Calculated properties

We ran r2SCAN+rVV10 on SrAcS2F (space group P4/nmm, tetragonal) and found that its theoretical density is 5.65 g/cc, its energy relative to the most stable decomposition products is 43 meV atom⁻¹ and its atomization energy per atom is 5.65 eV atom⁻¹.
In the lab, CdI2 (phase not stated) shows a static permittivity of 12.9 (in the basal plane, infrared reflectivity). When 4H-CdI2 is calculated with PBE+D3(BJ), the static relative permittivity is 11.
We ran r2SCAN+rVV10 on Ag3IBr2 (space group Pmmm) and found that its formation enthalpy is -0.4 eV atom⁻¹.
We ran DFT-r2SCAN on Fe3Pd (space group Fm-3m) and found that its total magnetic moment per atom is 2.3 μB per atom.
Measurements on SnBr4 (P21/c) find a density of 3.7 g/cm³ (298 K) and a cohesive energy of 2.28 eV per atom (heats of formation). When SnBr4 (space group P2_1/c, monoclinic) is calculated with r2SCAN+rVV10, the theoretical density is 4.11 g/cc, the energy relative to the most stable decomposition products is -157 meV atom⁻¹ and the atomization energy per atom is 2.62 eV atom⁻¹.
We ran DFT-r2SCAN on Ga4As3P (space group P-43m, cubic) and found that its direction-averaged hole mass m_h (harmonic mean) is 0.147 m_0.
We ran r2SCAN+rVV10 on Mn4Se3S (space group Pm-3m, cubic) and found that its CBM effective mass is 1.36 m_0.
In the lab, W (Im-3m) shows a longitudinal speed of sound of 5.2 km/s (isotropic material), a transverse speed of sound of 2887 m/s, or 2.887 km/s (293 K, annealed) and a Debye temperature of 310 K (bcc, 298 K). We ran PET-OMAD-S (machine-learned potential) on W (space group Im-3m, cubic) and found that its longitudinal acoustic velocity (polycrystalline average) is 4.829 km/s, its isotropic aggregate V_S is 2.473 km/s and its Debye temperature derived from elastic moduli is 329.4 K.
We ran r2SCAN+rVV10 on Na3TaS4 (space group P-43m, cubic) and found that its theoretical density is 1.96 g/cc, its energy relative to the most stable decomposition products is 114 meV atom⁻¹ and its atomization energy per atom is 4.23 eV atom⁻¹.
When Cs3Pb2F11 (space group I4/mmm, tetragonal) is calculated with DFT-r2SCAN, the theoretical density is 4.71 g/cc, the energy relative to the most stable decomposition products is 18 meV atom⁻¹ and the atomization energy per atom is 3.63 eV atom⁻¹.
When perovskite CsCdF3 is calculated with HSE06@PBE, the calculated widest gap in the density of states around E_F is 5.297 eV and the calculated highest occupied to lowest unoccupied eigenvalue gap is 5.297 eV.
When HfTiH3 (space group Cmme, orthorhombic) is calculated with DFT-PBEsol, the theoretical density is 8.45 g/cc and the density of states at the Fermi energy is 0.59 per eV per atom.